Computed values

Mg incorporated on the In sublattice (MgIn) in CuAu-ordered InGaP₂ [P4̄m2] (growth conditions giving the lowest defect formation energy) was studied in r²SCAN with HSE06 band edges, where its E_f(q = 0, EF = E_VBM) equals 1.18 eV and its E_f(q = -1, EF = E_VBM) equals 1.21 eV. In₆Al₇ [R3̄m] was studied in r2SCAN meta-GGA, where its width of the photon-energy range with hyperbolic dispersion equals 0.00 eV and its average imaginary part of the interband relative permittivity (800–2500 nm) equals 98. Within r2SCAN meta-GGA, Lu₁₇Al₆WO₃₆ (001) [P1] (remark: may be polar) is found to have an E_surf of 1.38 J/m². Cl incorporated on the O sublattice (ClO) in Ge(SeO₃)₂ [P2₁/c] (at (0.29, 0.71, 0.59) on a 4e lattice site) was studied in HSE06 hybrid DFT, where its (+/0) thermodynamic transition level above the valence band edge equals 2.85 eV, its (+/0) thermodynamic transition level below the conduction band edge equals 2.98 eV, its (0/−) thermodynamic transition level above the valence band edge equals 4.08 eV and its (0/−) thermodynamic transition level below the conduction band edge equals 1.75 eV. N incorporated on the S sublattice (NS) in Sn₂TeS₃ [C2/m] (lattice site 4i, frac. coords [0.03, 0, 0.83]) was studied in HSE06 hybrid DFT, where its (+/−) thermodynamic transition level above the valence band edge equals 0.81 eV and its (+/−) thermodynamic transition level below the conduction band edge equals 0.25 eV. Within DFT (PBE), V₃Co₂Al [Fd3̄m] is found to have an average volume per atom of 12.8 Å³/atom. Electrons in K2NiF4-type Ba₂ZrO₄ was studied in HSE06+SOC, where its thermoelectric power at 600 K and a carrier density of 1e+18 cm⁻³ equals -580 μV/K, its thermoelectric power at 600 K and a carrier density of 1e+19 cm⁻³ equals -382 μV/K, its thermoelectric power at 600 K and a carrier density of 1e+20 cm⁻³ equals -186 μV/K and its thermoelectric power at 600 K and a carrier density of 1e+21 cm⁻³ equals -48 μV/K. Within r2SCAN meta-GGA, NbWMo₄ [Cmmm] is found to have an electron-phonon mass enhancement parameter λ of 0.289 and an electronic mean free path ℓ at 300 K of 16.17 nm. Within r2SCAN meta-GGA, Zr₃Ru₂IrGa₃ [P6̄2m] is found to have an interband part of Im ε(ω) at a photon energy of 0.5 eV of 69, an interband part of Im ε(ω) at a photon energy of 0.75 eV of 42, an interband part of Im ε(ω) at a photon energy of 1 eV of 37, an interband part of Im ε(ω) at a photon energy of 1.25 eV of 22, an interband part of Im ε(ω) at a photon energy of 1.5 eV of 18 and an interband part of Im ε(ω) at a photon energy of 2 eV of 16. Within r2SCAN meta-GGA, Hf₂SbAs [P6₃/mmc] is found to have a distance between the nearest hafnium and arsenic atoms of 2.66 Å and a distance between the nearest hafnium and antimony atoms of 2.93 Å. SrCuSbOSe2 [P21/m] was studied in r2SCAN meta-GGA, where its theoretical smallest direct gap equals 1.35 eV and its theoretical electronic band gap Eg with SOC included equals 1.20 eV. Within rVV10, Hf₄Si₃GeS₄ [I4̄2m] is found to have a C44 of 85.51 GPa, an isotropic Poisson ratio (VRH) of 0.223, an aggregate compressional wave velocity VP of 5.496 km s⁻¹, a transverse elastic wave velocity in the polycrystal of 3.282 km s⁻¹ and a Debye temperature from elastic wave velocities of 418.0 K. C12H12Cl4CuN2 [P-1] was studied in r²SCAN+rVV10, where its B0 equals 21 GPa. Within r²SCAN+rVV10, LaPdGa [C2/m] is found to have an average volume per atom of 21.7 Å³/atom. NaBiSTe [R3m] was studied in DFT-LDA, where its average volume per atom equals 26.8 Å³/atom. Within r²SCAN+rVV10 with HSE06 band edges, Si incorporated on the Ga sublattice (SiGa) in CuGaTeSe [Cc] (growth conditions giving the lowest defect formation energy) (remark: further charges may be stable) is found to have a ΔHf (EF = E_VBM + Eg/2) of 0.81 eV.